Simulation summary

[r²SCAN] triclinic PdTaBO6 in P-1, triclinic: magnetic moment per atom = 0.0 μB per atom
[r²SCAN] Sc12ZrIn3 in P4/mmm: magnetic moment per atom = 0.3 μB per atom